Computed values

With r2SCAN+U+rVV10, we obtain for rhombohedral MnNaBr₃ [R3c] a magnetic moment of 0.00 μB per formula unit.
With PBEsol, we obtain for YFeO3 [Imma] (remark: another spin order may be lower) a magnetic moment of 2.79 μB per formula unit.
Calculations on AgZnGaS3 [C2221] with HSE06 yield a magnetic moment of 0.00 μB per formula unit.
Calculations on hexagonal Ru₃Co [P6̄m2] with r2SCAN yield a magnetic moment of 1.66 μB per formula unit.
Calculations on Ca6Y2Co4O15 [C2] with PBE+U yield a magnetic moment of 0.00 μB per formula unit.
With r2SCANh, we obtain for rhombohedral CdMgO₂ [R3̄m] a magnetic moment of 0.00 μB per formula unit.
Calculations on trigonal Cu₅Ni [P3̄m1] with PBEsol yield a magnetic moment of 0.18 μB per formula unit.
With HSE06, we obtain for monoclinic aluminum niobate a magnetic moment of 0.00 μB per formula unit.
Calculations on triclinic ZrLu₂O₅ [P1̄] with HSEsol yield a magnetic moment of 0.00 μB per formula unit.
With r2SCAN+U+rVV10, we obtain for trigonal TcVCl₆ [P3̄1m] a magnetic moment of 0.00 μB per formula unit.
Calculations on orthorhombic As₂SO₆ [P2₁2₁2] with r2SCAN+rVV10 yield a magnetic moment of 0.00 μB per formula unit.
Calculations on rhombohedral yttrium oxide [R3̄c] with r2SCAN yield a magnetic moment of 0.00 μB per formula unit.
Calculations on c-zirconium(IV) nitride [I4̄3d] with PBE yield a magnetic moment of 0.00 μB per formula unit.
With r2SCAN+rVV10, we obtain for triclinic Sn₂GaTlSe₆ [P1] a magnetic moment of 0.00 μB per formula unit.
Calculations on cubic Al₇In₂₄SbP₃₂ [P4̄3m] with HSEsol yield a magnetic moment of 0.00 μB per formula unit.
With r2SCAN+U+rVV10, we obtain for triclinic Fe₂BaCsBr₈ [P1] a magnetic moment of 0.00 μB per formula unit.